DFT results

Q: What does r2SCAN+rVV10 with HSE06 band edges give for Ca vacancy in CaAl2Te4 (P4/nbm) (in the growth that favours it most)?
A: The formation energy with Fermi level in mid gap is 0.63 eV.

Q: What does r2SCAN give for L12-ordered Pd3Ni?
A: The field gradient Vzz (Ni) is 0.00 ×10²¹ V/m², the field gradient Vzz (Pd) is -0.96 ×10²¹ V/m², the field gradient's asymmetry (Pd) is 0.00, the quadrupole coupling size (Pd) is 15.3 MHz and the highest NQR line (Pd) is 4.60 MHz.

Task: estimate the r2SCAN with spin–orbit coupling result for free holes in Sn2BaS3 (No. 11).
Answer: Seebeck coefficient at 300 K (doping 1e+18 per cm³) 473 μV/K, Seebeck coefficient at 300 K (doping 1e+19 per cm³) 279 μV/K and Seebeck coefficient at 300 K (doping 1e+20 per cm³) 109 μV/K

Q: What does r2SCAN give for Nb4SrO6 (No. 123)?
A: The phonon-limited resistivity at 300 K is 39 μΩ cm.